| Compound | Space group | Functional | Result |
|---|---|---|---|
| In2Al3GaN6 | Cm | PBEsol+D3(BJ) | cell volume 290.2 Å³; number of formula units Z 2 |
| K3Ni2SbO6 | P63/mcm | r²SCAN+U | unit-cell volume 306.2 Å³; number of atoms in the cell 24 |
| B4N3As | Amm2 | r²SCAN+rVV10 | volume of the unit cell (32 atoms) 352.1 Å³; volume per atom 11.00 Å³ |
| V2Nb2MoWP6 | R3 | MACE-MPA-0 (machine-learned potential) | volume of the conventional unit cell (hexagonal axes) 519.8 Å³; number of atoms in the cell 36 |
| Rb2NiPbO4 | P2/m | HSE06 | unit cell volume (8 atoms) 119.9 Å³ |
| Lu2GaAlO6 | R3 | PBEsol | conventional cell volume (hexagonal axes) 333.4 Å³; number of formula units Z 3 |
| Eu2H3I | P-3m1 | r²SCAN+rVV10 | unit cell volume (6 atoms) 108.2 Å³; volume per atom 18.03 Å³ |
| langasite-type La3Ga5SnO14 | - | r²SCAN+rVV10 | volume of the conventional unit cell 303.8 Å³; number of atoms in the cell 23 |
| ZrIr2Si | Cmcm | r2SCAN | volume of the conventional unit cell 248.9 Å³; number of formula units Z 4 |
| SrPH | R3m | PBEsol | unit-cell volume (hexagonal axes, 9 atoms) 179.5 Å³ |
| LiHBrI | Pm | r2SCAN | unit-cell volume (4 atoms) 113.8 Å³ |
| Sn5Ge2Si3 | R3m | r2SCAN | unit cell volume (hexagonal axes) 835.4 Å³; number of formula units Z 3 |
| Na2HfF6 | P-31m | rMS-RPBEl | volume of the conventional unit cell 135.4 Å³; number of atoms in the cell 9 |
| Rb3Ca2I2Cl5 | I4/mmm | r²SCAN+rVV10 | cell volume V (24 atoms) 818.6 Å³; volume per atom 34.11 Å³ |
| Zn2SSe | R3m | Stillinger-Weber (force field) | cell volume V (hexagonal axes) 257.1 Å³; number of formula units Z 3 |
| Al4PSb3 | I-42m | LDA | volume of the unit cell 416.0 Å³; number of formula units Z 2 |